Calculated properties

At the r2SCAN meta-GGA level, Cu2(OH)3Cl (space group Pnma) shows an electron effective mass of 5.40 m_e.